Calculated properties

| crystal | symmetry | theory | result |
|---|---|---|---|
| monoclinic CrInS2 | Cm, No. 8 | r²SCAN | effective mass of electrons in the layer plane 0.97 m0; m*_DOS (electrons) 4.1 m0; electron effective density of states (Nc) at 300 K 2.1e+20 cm^-3; energy difference from the first conduction band to the next with the same spin 0.07 eV; effective mass of holes 2.4 m0; in-plane hole effective mass 2.2 m0 |
| monoclinic TlIBr4 | C2/c, No. 15 | r²SCAN+rVV10 | effective mass of electrons in the layer plane 1.2 m0; m*_DOS (electrons) 1.1 m0; electron effective density of states (Nc) at 300 K 2.8e+19 cm^-3; CB1–CB2 separation 0.29 eV; effective mass of holes 2.6 m0; in-plane hole effective mass 1.9 m0 |
| RbHg5Br11 | C2/m | r²SCAN+rVV10 | effective mass of electrons in the layer plane 0.32 m0; m*_DOS (electrons) 0.41 m0; electron effective density of states (Nc) at 300 K 6.5e+18 cm^-3; CB1–CB2 separation 0.92 eV; effective mass of holes 4.1 m0; in-plane hole effective mass 6.8 m0 |
| monoclinic Al4P6S18 | C2, No. 5 | r²SCAN+rVV10 | effective mass of electrons in the layer plane 0.51 m0; m*_DOS (electrons) 1.6 m0; electron effective density of states (Nc) at 300 K 5e+19 cm^-3; CB1–CB2 separation 0.01 eV; effective mass of holes 1.4 m0; in-plane hole effective mass 0.96 m0 |
| monoclinic SnNTe | P21/c, No. 14 | r²SCAN+rVV10 | effective mass of electrons in the layer plane 0.12 m0; m*_DOS (electrons) 2.8 m0; electron effective density of states (Nc) at 300 K 1.2e+20 cm^-3; CB1–CB2 separation 0.00 eV; effective mass of holes 0.090 m0; in-plane hole effective mass 0.060 m0 |